Calculated properties

Calculations on 3R-MoSe2 (-2% uniaxial strain along [11-20]) with GFN1-xTB (tight binding) (remark: doubtful: it relaxed to a cell whose proportions differ from the given one's by over 8%) yield an energy relative to the unstrained cell of 3.102 meV/atom and a uniaxial stress, positive in tension of -2.529 GPa.
With PBEsol, we obtain for MgZn2SSe2 (I-4m2) (+3% biaxial strain in the (100) plane) an energy relative to the unstrained cell of 13.74 meV/atom and a mean in-plane stress, positive in tension of 3.297 GPa.
Calculations on stannite Cu2CdSnSe4 (I-42m) (-3% uniaxial strain along [100], other dimensions held) with vdW-DF yield an energy relative to the unstrained cell of 4.424 meV/atom and a uniaxial stress, positive in tension of -1.721 GPa.
Calculations on KNa2TlBrCl3 (No. 6) (+1.5% biaxial strain in the (001) plane) with SevenNet-0 (machine-learned potential) yield an energy relative to the unstrained cell of 1.114 meV/atom and a mean in-plane stress, positive in tension of 0.405 GPa.